Calculated properties

Within DFT-r2SCAN, LiNi2P2 (I4/mmm) is found to have a phonon energy at which the cumulative resistivity at 77 K reaches 50% of its total of 16 meV.